| Crystal | Symmetry | Case | Functional | Remark | Result |
|---|---|---|---|---|---|
| CoGeF6 | R-3 | - | r2SCAN+U | - | Co-projected mean phonon frequency 215 cm-1; Ge-projected mean phonon frequency 316 cm-1; F-projected mean phonon frequency 338 cm-1 |
| tellurium-I | - | vacancy, under the most favorable growth conditions for the defect | r2SCAN+rVV10 with HSE06 band edges | further charges may be stable | formation energy (charge +2, Fermi level at VBM) 1.63 eV; formation energy (charge +1, Fermi level at VBM) 1.36 eV; formation energy (charge 0, Fermi level at VBM) 1.24 eV; formation energy (charge -1, Fermi level at VBM) 1.48 eV; formation energy (charge -2, Fermi level at VBM) 1.59 eV |
| CsMgH3 | R-3m | interstitial Mg, in equilibrium with the phases into which the crystal would decompose | r2SCAN with HSE06 band edges | further charges may be stable | formation energy with the Fermi level at midgap 1.06 eV |
| Ag₂Au₃Zn₄ | #12 | - | r²SCAN | - | incompressibility 121 GPa |
| K2SrPbO4 | P2/m | - | r²SCAN | - | ΔE(VB1–VB2) 0.00 eV |
| Ag₄SF₄ | #12 | - | r²SCAN | - | T_vis of a 10 nm film 79 %; width of the hyperbolic region 0.31 eV; average imaginary part of the interband relative permittivity (800–2500 nm) 8.4 |
| MgNiAl₄O₈ | #160 | - | r2SCAN+U | - | bandgap pressure coefficient αP 27.7 meV/GPa; calculated derivative of the band gap with respect to ln V -5.77 eV; calculated logarithmic volume derivative of the minimum direct bandgap -5.72 eV; volume scaling exponent of the magnetic moment 0.01; bulk modulus of elasticity 208 GPa |
| (001)-oriented BaYAgSe₂S surface | #63 | top layer half a plane of BaAgS, then Se, from the bulk band edges | r2SCAN+rVV10 | - | valence band maximum below the vacuum level 4.5 eV |
| HgTaI₆ | #12 | - | r2SCAN+rVV10 | - | net spin moment 0.0 μB/atom |
| BaCoN | Pnma | - | r2SCAN+DMFT at 600 K, paramagnetic | - | largest instantaneous local magnetic moment along one axis from DMFT 1.66 μB; maximum single-axis long-lived local moment of the paramagnetic phase from DMFT 1.00 μB; band gap of the paramagnetic state from DMFT 0.0 eV |
| K2Na2HgAs2 | R-3m | - | r2SCAN+rVV10 | - | 4p orbital population per As atom (occupied states) 4.6; mean energy of the filled arsenic 4p states measured from the valence band edge -1.03 eV |
| (110)-oriented pyrite-type zinc diselenide surface | - | top layer ZnSe₂ (out of Zn₂Se₂), then Se, from the bulk band edges | r²SCAN | - | surface EA 4.0 eV |